DFT-r2SCAN run on Ti2FeIr2PdTl2 (P-4m2) finished: volume = 16 Å³ per atom
DFT-HSE06 run on Cd4S3 (R-3m) finished: volume = 22 Å³ per atom